[EAM (force field)] monoclinic Ta5Co (space group P2/m): highest Gamma-point phonon wavenumber of the calculated cell = 178.1 cm-1
[HSE06 hybrid DFT] monoclinic PdPtAgS3 (space group C2/m): highest Gamma-point phonon wavenumber of the calculated cell = 361.6 cm-1, mixing energy relative to Pd2AgS3 and Pt2AgS3 in the P-3m1 structure = -15.38 meV atom⁻¹
[PET-OMAD-S (machine-learned potential)] monoclinic CsLiCuAgBr4 (space group C2): highest Gamma-point phonon wavenumber of the calculated cell = 311.1 cm-1, mixing energy relative to CsLiCu2Br4 and CsLiAg2Br4 in the I222 structure = 2.017 meV atom⁻¹
[MACE-MPA-0 (machine-learned potential)] Sc2NbVSi2 (space group P-4m2): highest Gamma-point phonon wavenumber of the calculated cell = 321.4 cm-1, mixing energy relative to ScNbSi and ScVSi in the P4/nmm structure = -12.14 meV atom⁻¹
[DFT (PBEsol)] tetragonal NbVFe2Sb2 (space group P-4m2): highest Gamma-point phonon wavenumber of the calculated cell = 344.2 cm-1, mixing energy relative to NbFeSb and VFeSb in the F-43m structure = 14.34 meV atom⁻¹